| Formula | Space group | System | Theory | Energy of formation [eV/atom] | experimental value |
|---|---|---|---|---|---|
| GaBiS₃ | Ama2 | - | optB86b-vdW | -0.53 | - |
| wolframite-type FeVO4 | P2/c | - | r2SCAN+U | -2.04 | FeVO4 (P-1): formation enthalpy -277.72 kcal/mol (298 K) |
| BiZnNa | P6₃mc | - | r2SCAN | -0.29 | - |
| Fe₂TlS₂ | Cmcm | - | r2SCAN | -0.47 | - |
| InSeCl | R3m | - | r2SCAN+rVV10 | -1.00 | - |
| Nb₂BaO₆ | Pbam | - | r2SCAN | -3.12 | - |
| ThP2Se6 | P42/m | - | r2SCAN+rVV10 | -0.77 | - |
| NbSiSeBr7 | C2 | no spin | r2SCAN+D4 | -0.92 | - |